1. Cd<sub>2</sub>Sc<sub>3</sub>AlO<sub>8</sub> (R-3m): GGA-PBEsol unit cell volume (hexagonal axes) 516.4 Å³, number of formula units Z 3
2. Bi<sub>6</sub>CdNb<sub>3</sub>O<sub>18</sub> (P1): r²SCAN unit cell volume (28 atoms) 402.6 Å³, volume per atom 14.38 Å³
3. Sr<sub>5</sub>Fe<sub>6</sub>O<sub>18</sub> (Immm): r²SCAN unit cell volume 653.1 Å³, number of formula units Z 2
4. Na<sub>3</sub>ScF<sub>2</sub>Cl<sub>4</sub> (I4/mmm): r²SCAN unit cell volume (20 atoms) 595.9 Å³, volume per atom 29.79 Å³
5. beryllium dibromide (Ibam): PET-OMATPES (a learned potential that was trained on r²SCAN), at its own relaxed structure and not DFT's unit cell volume (Z = 4) 341.4 Å³
6. TiSe (P63/mmc): SevenNet-0 (machine-learned potential) unit cell volume (Z = 2) 69.09 Å³
7. NbW<sub>2</sub>CoAl<sub>2</sub> (Pmma): r²SCAN unit cell volume (12 atoms) 176.5 Å³
8. GaAlN<sub>2</sub> (P3m1): GGA-PBE unit cell volume 89.57 Å³, number of formula units Z 2
9. SnInBiSe (P3m1): rev-vdW-DF2 unit cell volume 134.3 Å³, number of atoms in the cell 4
10. Zr<sub>4</sub>C<sub>3</sub> (R-3m): r²SCAN+rVV10 unit cell volume (hexagonal axes) 312.2 Å³, number of formula units Z 3
11. LuNbO4 (P21): GGA-PBEsol unit cell volume (12 atoms) 137.9 Å³
12. Sr<sub>4</sub>PbS<sub>5</sub> (I4/mmm): SevenNet-l3i5 (machine-learned potential) unit cell volume (Z = 2) 555.4 Å³